formula	space group	case	functional	remark	result
Ag2SnCl6	Pnnm	temperature: 900, bands: hse06, carriers: holes, doping: 19	AMSET without the carriers' screening of phonons (r2SCAN's bands fitted to HSE06's, with spin-orbit coupling)	-	share of polar phonons in the pure crystal's scattering of holes at 900 K 91 %; rate at which polar phonons scatter holes in the pure crystal at 900 K 2022.5 per ps; Seebeck coefficient with 10¹⁹ holes per cm³ at 900 K by AMSET 554 μV/K
RbKAuAs	Ama2	-	r2SCAN+D4	doubtful	hole mass (harmonic mean over directions) 1.792 m_e
CdSnGeO5	C2/c	-	r²SCAN	-	mean Bader basin volume (Cd) 15.2 Å³; mean Bader basin volume (Sn) 9.7 Å³; mean Bader basin volume (Ge) 7.8 Å³; mean Bader basin volume (O) 13.8 Å³
MnSi	P21/c	(100) slab	r²SCAN	-	surface energy 1.48 J/m²
LaPdP	P-6m2	-	r²SCAN	-	mean interband ε2 from 800 to 2500 nm 4.7
Ga3BN4	Cm	n-type carriers	HSE06 + SOC	-	Seebeck coefficient at 900 K (doping 1e+18 per cm³) -483 μV/K; Seebeck coefficient at 900 K (doping 1e+19 per cm³) -288 μV/K; Seebeck coefficient at 900 K (doping 1e+20 per cm³) -119 μV/K
h-BN	P63/mmc	defect pair of magnesium on the boron site and magnesium on the boron site	PBE0	the host may rearrange around Mg_B–Mg_B(+1); Mg_B–Mg_B can rearrange into a lower defect	binding energy (positive if they attract) (Mg_B(0) + Mg_B(+1) → Mg_B–Mg_B(+1)) 2.93 eV
LaRuGa	Pnma	99Ru Mössbauer spectrum	r²SCAN	-	isomer shift against Ru metal (Ru) -0.17 mm/s; quadrupole coupling (Ru) -0.57 mm/s; field gradient Vzz (Ru) -7.42 ×10²¹ V/m²; field gradient's asymmetry (Ru) 0.35
Cr3Mn2	I4/mmm	u: 5.5, double counting: fixed, bands: r2scan, kelvin: 600	r2SCAN+DMFT at 600 K with U = 5.5 eV and a fixed double counting	-	magnetic ions' share of the states at the poorer edge of the gap by DMFT, taken as 0 if there is no gap or a wide band sets it 0.00 %
YAg2F6	C2/m	-	r²SCAN	-	hole mass (normal to the ab plane) 4.1 m_e; hole mass (along a) 6.5 m_e; hole mass (along b) 16 m_e
TlMnF6	P-1	-	r2SCAN + SOC	-	magnetic anisotropy constant 1.11 MJ/m³; magnetic anisotropy energy 0.77 meV per magnetic atom
C12H18Cl3NO2Si2Ti	P-1	-	r2SCAN+rVV10	-	volume 11.6 Å³ per atom